Simulation summary

We ran r2SCAN+U on CrFrMo2O8 [P-3m1, No. 164] and found that its largest on-site spin moment (sphere-integrated) is 2.37 μB. We ran r2SCAN+U on CrP3O9 (chromium metaphosphate) [C2/c, No. 15] and found that its largest on-site spin moment (sphere-integrated) is 2.42 μB and its min E(other magnetic orders) − min E(altermagnetic orders) is -1.3 meV per magnetic atom. When Co2In4Sc5 [Pbam, No. 55] is calculated with r2SCAN, the largest on-site spin moment (sphere-integrated) is 1.03 μB, the mean spin-splitting energy over the uppermost 1 eV of the occupied bands is 0.018 eV, the avg. spin splitting (CBM to CBM + 1 eV) is 0.016 eV, the maximum spin polarisation of the current is 7 % and the min E(other magnetic orders) − min E(altermagnetic orders) is 4.3 meV per magnetic atom.